First-principles data

crystal, symmetry, functional, mean linear thermal expansion at 300 K [ppm/K], mean linear thermal expansion from 300 to 1000 K [ppm/K], fully quasi harmonic thermal expansion at 300 K [ppm/K], electrons part of thermal expansion [ppm/K], mean Gruneisen parameter at 300 K, thermal pressure at 300 K [MPa/K]
ordered Hf0.25Ti0.75N, Pm-3m, DFT (r2SCAN), 8.2, 9.6, 8.7, 0.1, 2.15, 6.9